Calculated properties

Task: estimate the r²SCAN result for Y2B3C2 [Cmmm, no. 65].
Answer: wavenumber shift per unit pressure of the highest-lying mode 7.5 cm-1/GPa, γi of the highest-frequency mode 0.72, lowest mode Grüneisen constant from 50 cm-1 upwards 0.3 and B0 152 GPa